{"compound": "Al2Ru2SmB", "space_group": "P4/mmm, tetragonal", "method": "r²SCAN", "unit cell volume (Z = 1) [Å³]": 96.66}
{"compound": "ScBiBa2O6", "space_group": "Fm-3m, cubic", "method": "r2SCAN+rVV10", "unit cell volume (40 atoms) [Å³]": 583.2}
{"compound": "GaCu2ScO4", "space_group": "P-3m1, trigonal", "method": "AM05", "unit cell volume (Z = 1) [Å³]": 94.68, "volume per atom [Å³]": 11.84}
{"compound": "Ga3ZnY4", "space_group": "P4/mmm, tetragonal", "method": "r²SCAN", "unit cell volume (8 atoms) [Å³]": 180.8}
{"compound": "In2AcPbBa4O10", "space_group": "P4/mmm, tetragonal", "method": "PBEsol", "unit cell volume (18 atoms) [Å³]": 311.8}
{"compound": "Al2Cu3Li3", "space_group": "R3m, rhombohedral", "method": "r²SCAN", "unit cell volume (hexagonal axes, Z = 3) [Å³]": 310.8}
{"compound": "wurtzite BeTe", "method": "r²SCAN", "unit cell volume (Z = 2) [Å³]": 90.60}
{"compound": "Al4CuNb5", "space_group": "P4/mmm, tetragonal", "method": "optPBE-vdW", "unit cell volume (Z = 1) [Å³]": 165.9}
{"compound": "InCu4Mn", "space_group": "F-43m, cubic", "method": "PET-OMat-S (machine-learned potential)", "unit cell volume (24 atoms) [Å³]": 338.9}
{"compound": "Ba2BiMnO6", "space_group": "Fm-3m", "method": "r2SCAN+U", "unit cell volume (40 atoms) [Å³]": 560.8}
{"compound": "BiSbSe3", "space_group": "R3m, rhombohedral", "method": "LDA", "unit cell volume (hexagonal axes) [Å³]": 378.9, "number of formula units Z": 3}
{"compound": "Pb3C2Ge", "space_group": "P3m1", "method": "PBEsol", "unit cell volume [Å³]": 133.7, "number of formula units Z": 1}
{"compound": "IrSc2Y", "space_group": "Pnma, orthorhombic", "method": "r²SCAN", "unit cell volume (16 atoms) [Å³]": 371.5}
{"compound": "ZnCuCa4", "space_group": "P4/mmm, tetragonal", "method": "PET-OMat-S (machine-learned potential)", "unit cell volume [Å³]": 176.6, "number of formula units Z": 1}
{"compound": "Ga3Nb", "space_group": "I4/mmm, tetragonal", "method": "MACE-MPA-0 (machine-learned potential)", "unit cell volume (Z = 2) [Å³]": 126.2}
{"compound": "Al3IrLa", "space_group": "I4mm, tetragonal", "method": "LDA", "unit cell volume [Å³]": 194.6, "number of formula units Z": 2, "volume per atom [Å³]": 19.46}